Q: What does r2SCAN+U+rVV10 shifted to the HSE06 gap give for potassium strontium manganese bromide (KSr2MnBr8) [No. 10]?
A: The calculated onset–gap separation (E_onset − E_gap) is 0.13 eV, the energy at which direct absorption first reaches 10 per micrometre is 1.61 eV, the α_direct at λ = 589 nm is 3.2 per μm and the theoretical maximum power conversion efficiency of a 0.5 μm thick solar cell from direct absorption is 23.9 %.

Q: What does r2SCAN+rVV10 shifted to the HSE06 gap give for C32H20Co2N2O8 [No. 12]?
A: The energy at which direct absorption first reaches 1 per micrometre is 2.85 eV, the calculated onset–gap separation (E_onset − E_gap) is 0.02 eV, the energy at which direct absorption first reaches 10 per micrometre is 2.93 eV, the α_direct at λ = 589 nm is 0.00 per μm and the theoretical maximum power conversion efficiency of a 0.5 μm thick solar cell from direct absorption is 4.9 %.